{"formula": "PbLaLuS4", "sg": "Pnma", "case": "element: Pb", "xc": "a learned potential, harmonic, on a structure that the potential relaxed and DFT didn't", "zero-point energy from a machine-learned potential [meV/atom]": 30.8, "vibrational contribution to the entropy at T = 298 K (ML potential) [J/(mol K)]": 248.5, "average vibrational frequency of Pb from a machine-learning potential [1/cm]": 66, "one-dimensional root-mean-square displacement of lead at 298 K (MLIP) [Å]": 0.113}